First-principles data

We ran r2SCAN on Ag2Pt3 [Cm] and found that its electronic density of states N(E_F) with SO coupling is 0.79 per eV per atom. When CaEuAu2Ge2 [Imm2] is calculated with r2SCAN, the electronic density of states N(E_F) with SO coupling is 0.42 per eV per atom. When Al3CaGe2La2Pt [Amm2] is calculated with r2SCAN, the electronic density of states N(E_F) with SO coupling is 0.45 per eV per atom. We ran r2SCAN on Au2Ca8Ni [C2/m] and found that its electronic density of states N(E_F) with SO coupling is 0.66 per eV per atom. We ran r2SCAN on Nb7Ir6 [R-3m] and found that its electronic density of states N(E_F) with SO coupling is 0.74 per eV per atom and its cohesive energy E_c including the spin-orbit interaction is 6.92 eV atom⁻¹. We ran r2SCAN on Dy2Pt9Ge3 [C2/c] and found that its electronic density of states N(E_F) with SO coupling is 0.35 per eV per atom. When B2Ca2Rh5Sb [P4/mbm] is calculated with r2SCAN, the electronic density of states N(E_F) with SO coupling is 0.44 per eV per atom. When AlIrMnO6 [P-31c] is calculated with r²SCAN+U, the electronic density of states N(E_F) with SO coupling is 0.25 per eV per atom. When V2WSe2S4 [P3m1] is calculated with r²SCAN+rVV10, the electronic density of states N(E_F) with SO coupling is 0.17 per eV per atom. We ran r2SCAN on W2CoIr5 [Amm2] and found that its electronic density of states N(E_F) with SO coupling is 0.60 per eV per atom and its cohesive energy E_c including the spin-orbit interaction is 6.77 eV atom⁻¹.